First-principles data

Calculations on monoclinic KNaCoO3 (C2/c) with r²SCAN+U yield an AFM ordering temperature (TN) of 32 K, a mean-field ordering temperature of 80 K, a ΘCW of -79 K, a bandwidth of spin-wave excitations of 15 meV, a maximum spin-wave velocity of 6.0 km/s and a lowest spin-wave speed c_min of 2.2 km/s.
With r²SCAN, we obtain for Er2OS2 (P21/c) (at 600 K) a lattice thermal conductivity κL of 2.0 W/(m K), an isotopically pure lattice thermal conductivity of 2.0 W/(m K), a lattice contribution to the thermal conductivity with 100 nm grains of 1.6 W/(m K), a thermal diffusivity due to phonons of 0.91 mm²/s, a volumetric heat capacity at constant volume of 2.15 MJ/(m³ K) and a heat-capacity-weighted anharmonic phonon linewidth as a percentage of frequency of 3.4.
Calculations on rhombohedral TlBS2 (R-3c) with r²SCAN+rVV10 yield a calculated minimum direct band gap with spin-orbit coupling of 2.13 eV.
With r²SCAN, we obtain for cubic Ce3Ni6Si2 (Im-3m) a reflectivity for light of wavelength 450 nm of 56 %, a reflectivity for light of wavelength 550 nm of 56 %, a reflectivity for light of wavelength 633 nm of 63 % and a reflectivity for light of wavelength 650 nm of 63 %.